Simulation summary

Calculations on PtAg3Au4 (Immm) with r²SCAN yield a 5d-projected electron count per Pt site in the occupied bands of 9.2, an EF-referenced center of mass of the occupied Pt 5d partial DOS of -2.34 eV, a 4d-projected electron count per Ag site in the occupied bands of 9.9, an EF-referenced center of mass of the occupied Ag 4d partial DOS of -4.55 eV, a 5d-projected electron count per Au site in the occupied bands of 9.8 and an EF-referenced center of mass of the occupied Au 5d partial DOS of -4.28 eV. Calculations on Fe15Ir (Pm-3m) with r²SCAN yield an average linear CTE at 1000 K of 12.6 ppm/°C and an average linear CTE at 1300 K of 12.9 ppm/°C.